First-principles data

[HSE06 with spin-orbit coupling] TlBaPbBiAsF₅ (Pmn2₁): CB-edge spin splitting Δc from HSE06 = 449 meV, energy gap Eg from the HSE06 hybrid functional with spin–orbit interaction = 0.14 eV, spin splitting at the top of the valence band with the HSE06 hybrid functional = 66 meV, Eg^dir − Eg (HSE06+SOC) = 0.02 eV, valley splitting Δv of the valence band edge at the HSE06 level = 0.000 meV
[r2SCAN+rVV10] hexagonal AlN(112̄0) covered by cubic Rb₃AuO(110): separation work = 0.293 J/m^2, shortest interatomic distance across the interface = 3.24 Å, interface dipole barrier = -0.989 eV
[HSE06] Y₄ZnGa₃(010) surface (Imm2), 8.6 Å slab (remark: doubtful: it includes the strain energy of another functional's geometry): E_surf = 1.33 J/m^2
[r2SCAN+U] Ti₃V₂Sb(PO₄)₆ (R3): shear elastic modulus = 61.9 GPa, elastic modulus (E) = 156 GPa, ν = 0.26, ρ_calc = 3.48 g/cm^3, B = 105 GPa, universal anisotropy = 0.23
[r2SCAN+U] trigonal Fe₃B₇O₁₃F boracite: maximum local spin magnetic moment μ_spin within a sphere = 3.48 μB, splitting between spin-up and spin-down bands averaged over the top 1 eV of filled states = 0.007 eV, splitting between spin-up and spin-down bands averaged over the bottom 1 eV of empty states = 0.004 eV, ΔE (lowest non-altermagnetic order minus lowest altermagnetic order) = 0.2 meV per magnetic atom
[HSE06] monoclinic LiYO₂: theoretical VBM–CBM gap = 5.81 eV
[HSE06] SrIr₂P₂(101̄0) surface (P3₂21), P termination above IrP, from the bulk band edges: conduction band minimum below the vacuum level = 4.08 eV
[r2SCAN+rVV10] ordered RuTe₁.₅Se₀.₅ (Pm): elastic constant C46 = 13.2 GPa
[r2SCAN] CaCo₂Ga (P6₃/mmc): unscreened Drude plasma energy = 4.76 eV, lowest principal unscreened plasma frequency = 1.06 eV, energy of the lowest plasmon mode = 12.73 eV, plasmonic figure of merit −ε′/ε″ at 633 nm = 0.23, αs (opaque sample) = 45 %, VLT (10 nm film) = 35 %
[r2SCAN] YScRu2 (Fm-3m): ε′(633 nm) = 3.5, Im(ε) at 633 nm = 10
[HSE06] Cd7HgS7Se (R3m), +1% uniaxial strain along [0001]: theoretical smallest direct gap = 1.075 eV
[r2SCAN] VCrB₂ (Amm2): Fermi-level density of states = 0.55 per eV per atom
[r2SCAN+U] SrCo₃(PO₄)₃ (Imma), at a temperature of 600 K: percentage ratio of third-order to harmonic forces under classical thermal sampling = 19, percentage share of four-phonon interactions in the scattering of heat-conducting phonons = 9, wave-like tunneling share of κL in percent = 22
[r2SCAN+rVV10] cubic ZnSe(110) covered by rhombohedral NaTlO₂(101̄4): separation work = 0.448 J/m^2, shortest interatomic distance across the interface = 2.01 Å, interface dipole barrier = -1.81 eV
[SevenNet-0 (machine-learned potential)] ordered Ni₂Ge₀.₅Si₀.₅ (P4mm), Fe at the Ni position (12-fold site), substitution level 1/16: substitutional energy = 0.42 eV
[r2SCAN with HSE06 band edges] CeSiO₄ (I4₁/amd), Ce vacancy defect, Δμ at the growth limit of lowest defect ΔHf: formation energy (EF = Eg/2) = 8.23 eV
[LDA] ordered In₀.₂₅Ga₀.₅Al₀.₂₅As (R3m): lowest zone-centre optic mode frequency (negative when imaginary) = 41.35 cm^-1
[r2SCAN] Ba₄RhO₆ (R3̄c): mean atoms-in-molecules (AIM) basin volume for Ba = 23.7 Å^3, mean atoms-in-molecules (AIM) basin volume for Rh = 11.1 Å^3, mean atoms-in-molecules (AIM) basin volume for O = 14.2 Å^3
[r2SCAN] BaAl2Ge2O8 (C2/c): electron band mass = 0.46 m₀
[r2SCAN+rVV10] HfSbS₄ (C2/m): layer-to-layer distance in the crystal = 5.88 Å, min. interlayer contact length = 3.58 Å
[r2SCAN+rVV10] C₇H₆Cl₂N₂O (P2₁/c): me* (DOS) = 5.4 m₀, effective conduction band density of states (300 K) = 3.2e+20 per cm³, spacing of the two lowest CBs = 0.00 eV, hole effective mass = 9.4 m₀, hole DOS mass mdh = 9.8 m₀, Nv at 300 K = 7.6e+20 per cm³
[r2SCAN] YIn₂S₃ (P3̄m1): average DOS within approximately ±0.2 eV of the Fermi level = 0.372 states/eV per atom, G_VRH = 21.03 GPa, VRH-averaged elastic modulus E = 55.11 GPa, C11 = 81.03 GPa, C12 = 28.01 GPa, C13 = 33.85 GPa
[rev-vdW-DF2] TiPt₂Se₃S₃ (R3̄), superlattice with 2/2 periodicity: volume per atom = 20.6 A^3/atom
[r2SCAN+rVV10] LaNdCl₆ (P6̄): me* (DOS) = 23 m₀, effective conduction band density of states (300 K) = 2.8e+21 per cm³, spacing of the two lowest CBs = 0.08 eV, hole effective mass = 2.7 m₀, hole DOS mass mdh = 6.1 m₀, Nv at 300 K = 3.8e+20 per cm³